First-principles data

DFT-r2SCAN run on InGa8Al2 [No. 12] finished: width of the hyperbolic region = 0.00 eV, interband ε2 averaged over 800–2500 nm = 85
DFT-r2SCAN run on PdGa5 [P21/m] finished: width of the hyperbolic region = 0.00 eV, interband ε2 averaged over 800–2500 nm = 56
DFT-r2SCAN run on SrSc4Pt5 [P4/mmm] finished: width of the hyperbolic region = 0.00 eV, interband ε2 averaged over 800–2500 nm = 30
r²SCAN+rVV10 run on NaEu2Se3 [No. 71] finished: width of the hyperbolic region = 0.00 eV, interband ε2 averaged over 800–2500 nm = 1.0
DFT-r2SCAN run on YbCd2 [No. 194] finished: width of the hyperbolic region = 0.00 eV, interband ε2 averaged over 800–2500 nm = 54
DFT-r2SCAN run on TaCr2B6 [P6/mmm] finished: width of the hyperbolic region = 0.00 eV, interband ε2 averaged over 800–2500 nm = 41
DFT-r2SCAN run on Ca4ZrPd5 [P4/mmm] finished: width of the hyperbolic region = 0.06 eV, interband ε2 averaged over 800–2500 nm = 47
DFT-r2SCAN run on YZr4S8 [R-3m] finished: width of the hyperbolic region = 0.58 eV, interband ε2 averaged over 800–2500 nm = 3.3